Calculated properties

crystal  space group  case  theory  spectral weight on magnetic ions normalised to the total at the poorer edge of the DMFT energy gap, assigned 0 if there is no gap or a broad band sets it [%]  electronic heat capacity coefficient by DMFT [mJ/(mol K²)]
trigonal Mn8VTa3  P3m1  double counting: fixed, bands: pbesol, kelvin: 600  PBEsol+DMFT at 600 K with a fixed double counting  0.00  106